{"compound": "La3FeAu", "space_group": "C2/m", "method": "DFT-r2SCAN", "mean spins within spheres (Fe) [μB]": 2.51}
{"compound": "Y3FeAl3Sn2", "space_group": "P-62m", "method": "DFT-r2SCAN", "mean spins within spheres (Fe) [μB]": 2.14}